DFT results

[r2SCAN+U] MnCrBO₄ in Pnma, No. 62: bulk elastic modulus = 201 GPa
[DFT-HSE06] Mn₂AlPb in I4mm, No. 107: bulk elastic modulus = 122 GPa